Calculations on CsNa2Sb (R-3m, #166) with DFT-LDA (remark: doubtful: it relaxed to a cell whose proportions differ from the given one's by over 8%) yield a V/N of 33.6 Å3/atom.